Computed values

DD-r2SCANH with spin-orbit coupling gives Ag2BeO4 (P4/nmm) an excess of the smallest direct bandgap over the fundamental bandgap at the DD-r2SCANH level of 0.17 eV.

DD-r2SCANH with spin-orbit coupling gives monoclinic ordered Ta$_{0.5}$Nb$_{0.5}$ON (P2$_{1}$) an excess of the smallest direct bandgap over the fundamental bandgap at the DD-r2SCANH level of 0.18 eV.

DD-r2SCANH gives monoclinic NaScTi$_{2}$O$_{6}$ (P2$_{1}$/m) an excess of the smallest direct bandgap over the fundamental bandgap at the DD-r2SCANH level of 0.00 eV.

DD-r2SCANH with spin-orbit coupling gives rhombohedral ordered CuGa$_{0.4}$Al$_{0.6}$O$_{2}$ (R-3m) an excess of the smallest direct bandgap over the fundamental bandgap at the DD-r2SCANH level of 0.97 eV.